Simulation summary

[PBEsol] YP (yttrium monophosphide) [#225], (001) surface, thickness t = 11.2 Å: E_surf = 0.85 J/m²
[EAM (force field)] CuAl4 [#71], (001) surface, thickness t = 7.0 Å: E_surf = 1.02 J/m²